compound & space group & functional & remark & result \\
\hline
zinc-blende GaN & F-43m & GFN1-xTB (tight binding) & - & cell volume (Z = 4) 103.3 Å³ \\
H$_2$S & P4$_2$nm & r²SCAN+D3(BJ) & doubtful & unit cell volume 85.48 Å³; number of atoms in the cell 6; volume per atom 14.25 Å³ \\
CaZn$_3$Se$_3$Te & R3m & PET-OMAD-S (machine-learned potential) & - & unit cell volume (hexagonal axes) 634.9 Å³; number of atoms in the cell 24; volume per atom 26.46 Å³ \\
NbAg$_2$ & P6/mmm & PET-MAD-S 1.6 (machine-learned potential) & - & conventional cell volume 52.10 Å³; number of formula units Z 1 \\
Mg$_5$HgO$_6$ & P-6m2 & HSE06 & - & cell volume V 148.4 Å³; number of atoms in the cell 12; volume per atom 12.37 Å³ \\
face-centered cubic Ru & - & PW91 & - & cell volume V 55.33 Å³; number of atoms in the cell 4 \\
D019 MoCo$_3$ & - & PBE & - & unit cell volume (Z = 2) 92.10 Å³ \\
GeVF5 & C2/c & r²SCAN+U & - & unit cell volume 394.5 Å³; number of atoms in the cell 28 \\